triclinic Sc2Al3SiGe (#2)
functional: HSE06
theoretical band gap: 0.00 eV

trigonal ZrP2O6F2 (#164), biaxially strained by +1% in the (0001) plane
functional: r2SCAN+D3(BJ)
remark: without LO-TO splitting
highest zone-center phonon frequency: 1143 cm-1

tetragonal chromium molybdenum nitride (CrMoN2) (#123)
functional: r2SCAN
remark: doubtful
density of states within about 0.2 eV of the Fermi level: 0.487 states/eV per atom
mean Fermi velocity: 4.491 10⁵ m/s
spin polarisation near the Fermi level: -14.39 %
largest spin moment on one atom: 2.700 μB

orthorhombic barium strontium rhodium phosphide (BaSrRhP) (#38)
functional: HSE06
theoretical least direct gap: 0.45 eV
theoretical band gap with spin-orbit coupling: 0.12 eV
theoretical least direct gap with spin-orbit coupling: 0.47 eV

tetragonal NaLaZn2As2O (#129), temperature: 300
functional: Boltzmann equation in PET-MAD, on a structure that the potential relaxed and DFT didn't
mean lattice thermal conductivity at 300 K by the Boltzmann equation in a learned potential: 3.43 W/(m K)
lattice thermal conductivity in its best direction at 300 K by the Boltzmann equation in a learned potential: 4.50 W/(m K)
lattice thermal conductivity in its worst direction at 300 K by the Boltzmann equation in a learned potential: 1.27 W/(m K)
ratio of the best direction's lattice thermal conductivity to the worst's at 300 K by the Boltzmann equation in a learned potential: 3.54
mean lattice thermal conductivity with one isotope of each element at 300 K by the Boltzmann equation in a learned potential: 3.45 W/(m K)
mean width of the phonons, as a share of their frequency, at 300 K by the Boltzmann equation in a learned potential: 2.30 %

orthorhombic potassium sodium copper arsenide (KNaCuAs) (#40)
functional: PBEsol
volume: 24.0 Å³/atom

monoclinic InGaAl8As4P6 (#6)
functional: TPSS
remark: doubtful: it includes the strain energy of another functional's geometry
formation energy: -0.50 eV/atom

rhombohedral Cd7S6Se (#160)
functional: PET-OMAD-S+D3(BJ) (machine-learned potential)
lowest optical phonon at the zone centre (negative if imaginary): 19.30 cm⁻¹
mean lattice thermal conductivity at 300 K: 5.966 W/(m K)
lattice thermal conductivity across the c axis at 300 K: 6.154 W/(m K)
lattice thermal conductivity along the c axis at 300 K: 5.589 W/(m K)
mean lattice thermal conductivity at 300 K with a single isotope of each element: 6.162 W/(m K)

Ca6In5Sn (Cmmm)
functional: r2SCAN
mean Bader basin volume (Ca): 15.5 Å³
mean Bader basin volume (In): 40.3 Å³
mean Bader basin volume (Sn): 44.6 Å³

tetragonal Y5RhAg4 intermetallic (#123)
functional: r2SCAN
elastic constant (C11): 116 GPa
elastic constant (C12): 62.1 GPa
elastic constant (C13): 60.4 GPa
elastic constant (C33): 113 GPa
elastic constant (C44): 29.2 GPa
elastic constant (C66): 32.1 GPa

K2Li2SrP2 (R-3m)
functional: MACE-MPA-0 (machine-learned potential)
bulk modulus: 17 GPa

tetragonal barium lead zinc fluoride (BaPbZn2F8) (#82)
functional: r2SCAN
volume: 15.8 Å³/atom

monoclinic manganese titanium telluride (MnTiTe4) (#10)
functional: r2SCAN+rVV10
states at the Fermi level per eV per atom of its element (Mn 3d): 0.27
states at the Fermi level per eV per atom of its element (Ti 3d): 0.70
states at the Fermi level per eV per atom of its element (Te 5s): 0.007
states at the Fermi level per eV per atom of its element (Te 5p): 0.35

monoclinic barium gold sulfide (Ba8Au2S) (#12)
functional: r2SCAN
field gradient Vzz (S): -0.94 ×10²¹ V/m²
quadrupole coupling size (S): 1.58 MHz
highest NQR line (S): 0.803 MHz

tetragonal calcium thallium hydride (CaTlH) (#129)
functional: r2SCAN
plasma frequency: 4.55 eV
rms Fermi velocity: 7.98 ×10⁵ m/s
resistivity times mean free path: 20.6 ×10⁻¹⁶ Ω m²
lowest plasma frequency: 3.12 eV
highest plasma frequency: 5.11 eV
resistivity times mean free path along best axis: 16.8 ×10⁻¹⁶ Ω m²

rhombohedral Hg9(AsO4)4 (#161)
functional: HSE06
theoretical band gap: 3.07 eV

WCo5 (P-62m)
functional: r2SCAN
states at Fermi level with spin-orbit coupling: 1.00 per eV per atom
cohesive energy with spin-orbit coupling: 4.95 eV/atom

TlGe3Br7 (C2/m)
functional: r2SCAN+rVV10
nearest neighbours (Ge–Br): 2.77 Å
nearest neighbours (Tl–Br): 3.40 Å

monoclinic cerium tantalum sulfide (Ce2TaS6) (#14)
functional: r2SCAN
resistivity times mean free path along worst axis: 230 ×10⁻¹⁶ Ω m²
spin polarisation of current: 99 %

trigonal lead manganese iridium oxide (PbMnIrO6) (#163)
functional: r2SCAN+U
mean Bader charge (Pb): 1.62 e
mean Bader charge (Mn): 2.00 e
mean Bader charge (Ir): 2.22 e
mean Bader charge (O): -0.97 e

zinc-blende InP (F-43m), P on In's site
functional: HSE06
remark: shallow levels aren't counted
highest stable charge: 2 e
lowest stable charge: 0 e

quartz (SiO2) (#154), nitrogen on the oxygen site adjacent to boron on the silicon site
functional: HSE06
remark: B_Si–N_O(+2) has rearranged away from the named sites; the host may rearrange around B_Si–N_O(+2)
transition level above valence band (+2/+1): 0.17 eV
transition level below conduction band (+2/+1): 7.62 eV

tetragonal magnesium beryllium sulfide (MgBeS2) (#122), beryllium-on-magnesium antisite
functional: HSE06
transition level above valence band (+2/0): 0.20 eV
transition level below conduction band (+2/0): 3.99 eV

hexagonal TaMoIr6 intermetallic (#187)
functional: r2SCAN
interband ε2 (3 eV): 37
interband ε2 (5 eV): 15

rhombohedral rubidium samarium sulfide (RbSmS2) (#166), holes
functional: r2SCAN + SOC
Seebeck coefficient at 900 K (doping 1e+18 per cm³): 737 μV/K
Seebeck coefficient at 900 K (doping 1e+19 per cm³): 539 μV/K
Seebeck coefficient at 900 K (doping 1e+20 per cm³): 346 μV/K
Seebeck coefficient at 900 K (doping 1e+21 per cm³): 184 μV/K

hexagonal Zr5InBi3 intermetallic (#193)
functional: r2SCAN
unscreened plasma energy of free electrons: 2.23 eV
least unscreened plasma energy over polarisations: 2.16 eV
lowest plasmon: 16.37 eV
plasmonic quality −ε1/ε2 at 633 nm: 0.09
sunlight absorbed by an opaque piece: 44 %
daylight through a 10 nm film: 27 %

LaYbS3 (Cmcm)
functional: r2SCAN
permittivity at 633 nm (ε1): 6.5
permittivity at 633 nm (ε2): 0.87

O_i at the Si0.75Ge0.25/Si(110) heterointerface, 0.6×10¹⁴ atoms/cm²
functional: r2SCAN
remark: the alloy is an ordered stand-in
segregation energy (from the interior of Si): -0.11 eV
segregation energy (from the interior of Si0.75Ge0.25): -0.01 eV
shift of the band offsets (Si0.75Ge0.25 less Si): -0.01 eV

trigonal titanium tin nitride (Ti6Sn2N) (#164)
functional: r2SCAN
remark: the magnetic order is undecided
net magnetic moment: 0.00 μB/atom

VRu2Si (Fm-3m), at 7.5 GPa
functional: PET-OMat-S (machine-learned potential)
remark: not the ground state
lowest optical phonon at the zone centre (negative if imaginary): 231.8 cm⁻¹

Bi2O2(SO3) (P1)
functional: r2SCAN
shear modulus: 32 GPa
Young's modulus: 79 GPa

orthorhombic Co2NiPt intermetallic (#25)
functional: r2SCAN
states at Fermi level with spin-orbit coupling: 0.90 per eV per atom
cohesive energy with spin-orbit coupling: 4.78 eV/atom